First-principles data

With DFT (PBE), we obtain for NiCu3 [I4/mmm] a unit cell volume of 93.39 Å³ and a number of formula units Z of 2. With r2SCAN meta-GGA, we obtain for gallium monoarsenide [No. 136] a unit cell volume of 192.1 Å³ and a number of atoms in the cell of 8. Calculations on cesium hexabromotungstate(V) [No. 160] with r2SCAN+U+rVV10 yield a unit cell volume (hexagonal axes) of 877.2 Å³ and a number of formula units Z of 3. Calculations on In$_3$S$_4$ [No. 166] with r2SCAN meta-GGA yield a unit cell volume (hexagonal axes, Z = 3) of 482.8 Å³ and a volume per atom of 22.99 Å³. With DFT-LDA, we obtain for rutile SnO2 [P42/mnm] a unit cell volume (Z = 2) of 70.45 Å³. With r2SCAN meta-GGA, we obtain for U$_2$BC$_2$ [No. 139] a unit cell volume of 131.3 Å³ and a number of formula units Z of 2. Calculations on ordered Na$_{0.75}$Li$_{0.25}$Cl [No. 221] with PET-OMat-S (machine-learned potential) yield a unit cell volume (8 atoms) of 174.6 Å³ and a volume per atom of 21.83 Å³. Calculations on germanium(II) fluoride [No. 225] with MACE-MPA-0 (machine-learned potential) yield a unit cell volume of 169.7 Å³ and a number of formula units Z of 4. Calculations on α-disodium tetraborate [No. 2] with optB86b-vdW yield a unit cell volume of 585.0 Å³, a number of formula units Z of 4 and a volume per atom of 11.25 Å³. Calculations on Dy$_3$BiO$_3$ [No. 12] with r2SCAN+rVV10 yield a unit cell volume (28 atoms) of 519.1 Å³. Calculations on ordered Zn$_{1.5}$Cd$_{0.5}$OS [No. 5] with r2SCAN meta-GGA yield a unit cell volume of 261.2 Å³, a number of atoms in the cell of 16 and a volume per atom of 16.32 Å³. With DFT (PBEsol), we obtain for wurtzite CuCl [P63mc] a unit cell volume of 74.89 Å³ and a number of atoms in the cell of 4.